Within PBE, CaLa2MgAl2 in P-3m1 is found to have a volume of the unit cell of 169.6 Å³, a number of formula units Z of 1 and a volume per atom of 28.26 Å³.